Calculated properties

half-Heusler ScPtSb (space group F-43m), C on Sb's site by HSE => trap level Et − Ev (0/-) 0.02 eV, trap depth Ec − Et (0/-) 0.92 eV
La2SiO5 (space group P21/c, #14), La_i center by r2SCAN with HSE06 band edges => trap level Et − Ev (0/2-) 5.41 eV, trap depth Ec − Et (0/2-) 0.83 eV
InAl4Sb5 (space group Imm2, #44), V_Al center, crystallographic site 4d, (x, y, z) = (0, 0.4, 1.0) by HSE (remark: further charges may be stable) => trap level Et − Ev (+/-) 0.65 eV, trap depth Ec − Et (+/-) 0.95 eV
MgHfN2 (space group I41/amd, #141), S_N center by HSE => trap level Et − Ev (+/0) 1.78 eV, trap depth Ec − Et (+/0) 0.00 eV